Simulation summary

CrMnCoO4 (Imma); r2SCAN+U; density 5.29 g/cm³; energy above competing phases 75 meV/atom
NiAs (P63/mmc), in the unit cell of NiSb; GGA-PBEsol; resistivity times mean free path, ρλ (mean over directions) 8.022 10⁻¹⁶ Ω m²; resistivity times mean free path, ρλ (in the basal plane) 7.415 10⁻¹⁶ Ω m²; resistivity times mean free path, ρλ (along c) 9.596 10⁻¹⁶ Ω m²
Ni3Ca2O6 (C2/m); r²SCAN; formation energy -1.82 eV per atom
TiCuAl (F-43m); GGA-PBEsol; formation energy -0.19 eV per atom
PtLa2As2 (P63/mmc); r²SCAN; bulk modulus 91 GPa
Mo2TaN3 (P-62m); r²SCAN; lowest optical phonon at the zone centre (negative if imaginary) 164.3 cm⁻¹; resistivity from phonons at 300 K (in the basal plane) 28.85 μΩ cm; resistivity from phonons at 300 K (along c) 27.51 μΩ cm; electron-phonon coupling constant λ 0.840; electrons' mean free path at 300 K 3.216 nm
BiSbTe3 (C2/m), freestanding sheet, 2L; PET-OMat-S+D3(BJ) (machine-learned potential); cleavage energy 0.41 J/m²
SrCaGe (Pnma); HSE; net magnetic moment 0.00 μB per atom
VHfB2 (P4/mmm); GGA-PBEsol; resistivity times mean free path, ρλ (mean over directions) 9.245 10⁻¹⁶ Ω m²; resistivity times mean free path, ρλ (in the basal plane) 9.339 10⁻¹⁶ Ω m²; resistivity times mean free path, ρλ (along c) 9.065 10⁻¹⁶ Ω m²; Poisson's ratio (Hill average) 0.251; longitudinal speed of sound in a polycrystal 6.311 km/s; transverse speed of sound in a polycrystal 3.639 km/s
LiEuBr3 (Pnma); r²SCAN; formation energy -2.09 eV per atom
L10 CdPd; GGA-PBEsol; elastic constant C13 128.2 GPa; elastic constant C33 165.1 GPa; elastic constant C44 77.58 GPa; Poisson's ratio (Hill average) 0.350; longitudinal speed of sound in a polycrystal 4.266 km/s; transverse speed of sound in a polycrystal 2.047 km/s
Li2Ca4Te5 (Imm2); GGA-PBE; net magnetic moment 0.00 μB per atom